Simulation summary

WC gives Sc2CrNi9 (P4/mmm) (remark: another spin order may be lower) a net moment per formula unit of 0.95 μB.